Computed values

| Crystal | Space group | Functional | Result |
|---|---|---|---|
| Al2Ta3TiC2 | P3m1, #156 | r2SCAN | cell volume V 113.1 Å³; number of atoms in the cell 8 |
| SrLi2O2 | P-3m1, #164 | r2SCAN | cell volume V (5 atoms) 59.82 Å³ |
| ThSi2-type barium digermanide | - | r2SCAN | cell volume V (12 atoms) 338.1 Å³ |
| BiSn6Ni | C2/m, #12 | r2SCAN+rVV10 | cell volume V (Z = 4) 909.7 Å³; volume per atom 28.43 Å³ |
| ZrTi4N4 | I4/m, #87 | PBEsol | cell volume V 195.1 Å³; number of atoms in the cell 18; volume per atom 10.84 Å³ |
| CuLi | R-3m, #166 | optB86b-vdW | cell volume V (hexagonal axes, 6 atoms) 75.42 Å³ |
| MoNbN2 | P-3m1, #164 | SCAN | cell volume V 41.38 Å³; number of atoms in the cell 4 |
| Hf3ZrCo | Cmmm | r2SCAN | cell volume V (20 atoms) 401.8 Å³ |
| BiMg3As2P | P3m1, #156 | r2SCAN+rVV10 | cell volume V 175.6 Å³; number of formula units Z 1 |
| Mg2CdZnSe2S2 | Amm2 | HSE06 | cell volume V 389.3 Å³; number of formula units Z 2 |
| Pb2SbCl | P3m1 | r2SCAN | cell volume V (Z = 1) 147.1 Å³ |
| Mg3Y3Au2Ag | P-62m | MACE-MPA-0 (machine-learned potential) | cell volume V (Z = 1) 210.5 Å³; volume per atom 23.39 Å³ |